According to GGA-PBEsol, cubic CoNi (Pm-3m) has a unit-cell volume (2 atoms) of 21.05 Å³ and a volume per atom of 10.53 Å³.

According to rigid-ion Morse (force field), orthorhombic BT4 (Pmmn) has a unit-cell volume of 359.2 Å³ and a number of atoms in the cell of 28.

At the SevenNet-l3i5 (machine-learned potential) level, tetragonal HfV₂N (P4/nmm) shows a unit-cell volume of 105.1 Å³ and a number of formula units Z of 2.

According to r²SCAN, tetragonal Sr₂NiTeO₆ (I4/m) has a unit-cell volume of 247.0 Å³ and a number of formula units Z of 2.